DFT results

We ran r2SCAN meta-GGA on CaTm2S4 [Pnma, No. 62] and found that its unit-cell volume (Z = 4) is 640.6 Å³.
We ran DFT (PBEsol) on KRbLi2Te2 [P4mm] and found that its unit-cell volume is 181.6 Å³ and its number of atoms in the cell is 6.
When Zr3CuN [Cmcm, No. 63] is calculated with PET-OMAD-S (machine-learned potential), the unit-cell volume (20 atoms) is 322.5 Å³ and the volume per atom is 16.13 Å³.
When Ga5AlP4Sb2 [Cm, No. 8] is calculated with DFT (PBEsol), the unit-cell volume (Z = 2) is 548.5 Å³.
We ran AM05 on In2PAs [Cm, No. 8] and found that its unit-cell volume is 438.4 Å³, its number of formula units Z is 4 and its volume per atom is 27.40 Å³.
We ran r2SCAN meta-GGA on B5P2AsBi2 [C2, No. 5] and found that its unit-cell volume is 301.6 Å³ and its number of atoms in the cell is 20.
When Ag2SnCSiO7 [P21/m] is calculated with SevenNet-0 (machine-learned potential), the unit-cell volume (24 atoms) is 339.2 Å³ and the volume per atom is 14.13 Å³.
We ran r2SCAN meta-GGA on Ba2BiSbAs [Imm2] and found that its unit-cell volume is 347.1 Å³ and its number of atoms in the cell is 10.
When C14H30N4O10 [P-1, No. 2] is calculated with r2SCAN+rVV10, the unit-cell volume is 493.6 Å³ and the number of atoms in the cell is 58.
We ran MACE-MPA-0 (machine-learned potential) on CaOsS3 [I4/mcm] and found that its unit-cell volume is 379.7 Å³ and its number of formula units Z is 4.
When GaAl2As3 [P3m1, No. 156] is calculated with GFN1-xTB (tight binding), the unit-cell volume is 269.0 Å³ and the number of formula units Z is 2.
When MgHg4S4Se [Imm2, No. 44] is calculated with AM05, the unit-cell volume is 518.7 Å³ and the number of formula units Z is 2.
When ThCo2P2 [I4/mmm, No. 139] is calculated with r2SCAN meta-GGA, the unit-cell volume (Z = 2) is 151.3 Å³.
We ran r2SCAN+rVV10 on AlCO4 [P-1, No. 2] and found that its unit-cell volume (72 atoms) is 920.9 Å³ and its volume per atom is 12.79 Å³.
When Na4LiBr5 [I4/mmm, No. 139] is calculated with DFT (PBEsol), the unit-cell volume is 501.3 Å³, the number of formula units Z is 2 and the volume per atom is 25.06 Å³.
We ran DFT (PBEsol) on PdIn2 [P4/nmm] and found that its unit-cell volume (Z = 2) is 122.7 Å³.
We ran CHGNet 0.3.0 (machine-learned potential) on Zr2CoP [P21/m, No. 11] and found that its unit-cell volume is 133.3 Å³ and its number of formula units Z is 2.
We ran PBE+D3(BJ) on B4N3As [P-6m2, No. 187] and found that its unit-cell volume is 91.37 Å³ and its number of atoms in the cell is 8.
When AlSbO4 [P2/c, No. 13] is calculated with DFT (PBEsol), the unit-cell volume is 120.8 Å³ and the number of formula units Z is 2.
When TlHg3Sb2Br3 [Pbcm, No. 57] is calculated with r2SCAN+rVV10, the unit-cell volume is 1148 Å³ and the number of formula units Z is 4.
We ran DFT (PBEsol) on Ag10Au2In3Bi [Pmmm, No. 47] and found that its unit-cell volume (Z = 1) is 291.9 Å³.
We ran PBEsol0 on Ca4Ag4BiSb3 [Pm] and found that its unit-cell volume is 294.6 Å³ and its number of formula units Z is 1.
We ran r2SCAN+rVV10 on Bi2Ge7Te10 [R3m, No. 160] and found that its unit-cell volume (hexagonal axes, 57 atoms) is 1626 Å³.
We ran DFT (PBEsol) on Sc5Al3 [I4/mcm] and found that its unit-cell volume is 661.6 Å³, its number of atoms in the cell is 32 and its volume per atom is 20.67 Å³.